We ran r²SCAN on CsRb4K3F8 in R-3m and found that its volume per atom is 21.7 A^3/atom.
We ran derived from diffusion Monte Carlo on cohesion (with LDA's fixed nodes) and from the RPA on formation and cohesion (on r2SCAN's orbitals) on NaSbP2S6 in P21 and found that its RPA underestimation of the cohesive energy is 0.13 eV/atom.
When Ba2CdUS6 in C2/m is calculated with r2SCAN+rVV10, the principal component of the electric field gradient at the barium site is -5.21 ×10²¹ V/m², the ηQ(Ba) is 0.72, the Ba NQCC (absolute value) is 29.7 MHz, the highest pure quadrupole resonance frequency of barium is 16.1 MHz, the principal component of the electric field gradient at the cadmium site is 1.81 ×10²¹ V/m² and the ηQ(Cd) is 0.44.
We ran r²SCAN on K2BaOsO5 in Immm and found that its theoretical electronic band gap is 0.19 eV.
We ran HSE06 + spin-orbit coupling on ZnSe0.8125Te0.1875/Zn0.5625Mg0.4375Se on GaAs(110) and found that its band offset CBM(Zn0.5625Mg0.4375Se) − CBM(ZnSe0.8125Te0.1875) is 0.099 eV, its band offset VBM(ZnSe0.8125Te0.1875) − VBM(Zn0.5625Mg0.4375Se) is 0.652 eV, its theoretical Eg(ZnSe0.8125Te0.1875) is 2.020 eV and its theoretical Eg(Zn0.5625Mg0.4375Se) is 2.771 eV.
We ran r2SCAN+rVV10 and r2SCAN on Al2GeTe in I-42d and found that its Fröhlich α (holes) is 0.242, its hole-polaron binding energy Eb is 8.9 meV and its ⟨ħω_LO⟩ is 37 meV.
When Se on Bi's site in tetradymite-type Bi2Te2Se in R-3m (in the growth that favours it most) is calculated with r2SCAN+rVV10 with HSE06 band edges, the formation energy with the Fermi level at midgap is 1.26 eV.
We ran r2SCAN with HSE06 band edges on Li replacing Cd in AgCd2AlS4 in I-42m (in the growth that favours it most) (remark: further charges may be stable) and found that its formation energy with the Fermi level at midgap is 0.26 eV.
When the Ru2Si(001) [Pnma]/CaSnO3(10-14) [R-3] interface is calculated with r2SCAN+rVV10 (remark: this method failed a lab check: work of separation), the work of separation W_sep is 1.99 J m-2.
We ran r²SCAN on Sc3Re2Ge3 in P63/mcm and found that its G is 75 GPa and its Young's modulus is 194 GPa.
We ran r2SCAN+rVV10 on Ba4SbSe2 in I41/amd and found that its net magnetization is 0.13 μB per atom.
When FeB-type TiSi is calculated with r²SCAN, the average self-force constant of Ti is 192 N/m and the average self-force constant of Si is 211 N/m.
We ran optB88-vdW on Sr3SnSe4 in Cmmm and found that its average electron effective mass is 0.30 m_0.
We ran r2SCAN+rVV10 on Cs2Ca3Cl8 in C2/m and found that its first-neighbor distance r(Ca–Cl) is 2.70 Å and its first-neighbor distance r(Cs–Cl) is 3.37 Å.
When Rb2LiPO4 in Cmc21 is calculated with r²SCAN, the rms vibrational amplitude of Rb in the a direction at 298 K is 0.122 Å, the RMS atomic displacement (Rb, b axis, 298 K) is 0.141 Å, the square root of the c-axis mean-square displacement (MSD) of Rb at 298 K is 0.130 Å, the rms vibrational amplitude of Li in the a direction at 298 K is 0.116 Å, the RMS atomic displacement (Li, b axis, 298 K) is 0.131 Å and the square root of the c-axis mean-square displacement (MSD) of Li at 298 K is 0.118 Å.
When BaLa2ZnS5 in I4/mcm (at 300 K) is calculated with r²SCAN, the cubic-to-harmonic force ratio in percent at classical thermal displacements is 18, the four-phonon share of heat-carrying phonon scattering in per cent is 10 and the Wigner coherence term as a percentage of total κL is 18.
When HfGeSeTe3 in Cmc21 (at 4 GPa) is calculated with PET-OMAD-S+D3(BJ) (machine-learned potential), the volume per atom is 23.5 A^3/atom.
We ran GGA-PBEsol on Hg3ZnSe3Te in Pm and found that its wavenumber of the lowest-lying optical phonon at the Brillouin zone centre (negative if imaginary) is 19.54 cm-1.
When SrPdIn2Sn in I4mm is calculated with r²SCAN, the number of 5s electrons per tin atom in filled states is 1.5, the centroid of the occupied Sn 5s PDOS (EF = 0) is -7.27 eV, the number of 5p electrons per tin atom in filled states is 3.1 and the centroid of the occupied Sn 5p PDOS (EF = 0) is -2.39 eV.
We ran r²SCAN on CdBeS2 in Pna21 and found that its E_above_hull is 31 meV/atom, its energy of cohesion is 3.68 eV/atom and its mass per unit volume is 4.03 g/cm^3.
We ran r2SCAN+rVV10 on Fm-3m HfC(100) on Fm-3m CaO(100), fit 2 and found that its shortest distance across the interface is 2.16 Å and its interface dipole Δ is 1.58 eV.
We ran r²SCAN on Ca2CuIrN2 in Pmmm and found that its density of states at the Fermi energy including spin-orbit interaction is 0.26 per eV per atom and its E_coh (SOC) is 4.70 eV/atom.
We ran WC on HoNiBi in F-43m and found that its net magnetization is 1.28 μB per atom.
When CaSnSeS in Pmm2 is calculated with r2SCAN + spin-orbit coupling (remark: The undoped crystal's own electrons and holes change the coefficient by 10 μV/K or more up to 10¹⁸ per cm³ at 300 K, up to 10¹⁹ at 600 K and up to 10¹⁹ at 900 K, and the second set's often at heavier doping and lower temperature too. Those values hang on the gap, and on giving electrons and holes the same relaxation time. r2SCAN usually makes a gap too narrow. HSE06 gives these bands a gap of 0.13 eV), the equilibrium electron-hole pair density of the undoped crystal at 300 K is 6.8e+17 per cm³, the equilibrium electron-hole pair density of the undoped crystal at 600 K is 3e+18 per cm³ and the equilibrium electron-hole pair density of the undoped crystal at 900 K is 8.2e+18 per cm³.